First-principles data

monoclinic NaTlCd$_{2}$Cl$_{6}$ (sodium thallium cadmium chloride) (space group No. 15) / r2SCAN+rVV10 / electric field gradient V$_{zz}$ at Na: -0.36 ×10²¹ V/m² / (V$_{xx}$ − V$_{yy}$)/V$_{zz}$ at the Na site: 0.06 / magnitude of the Na quadrupole coupling constant: 0.903 MHz / Na NQR frequency ν$_{NQR}$ (highest line): 0.452 MHz / electric field gradient V$_{zz}$ at Tl: -5.91 ×10²¹ V/m² / (V$_{xx}$ − V$_{yy}$)/V$_{zz}$ at the Tl site: 0.24
Ag2BeSiSe4 (space group I-4), self-trapped hole / r²SCAN (remark: no self-trapped carrier was found) / self-trapping energy: 0.00 eV